Computed values

At the r2SCAN+rVV10 with dielectric-dependent hybrid r2SCAN band edges level, a tetragonal InGaSb2(001) [zincblende (100)]/cubic GaSb(100) stack, lattice match 2 (remark: not checked against measurements) shows a valence band offset ΔE_v (positive if lower in GaSb) of 0.10 eV and a conduction band offset ΔE_c (positive if lower in GaSb) of -0.42 eV.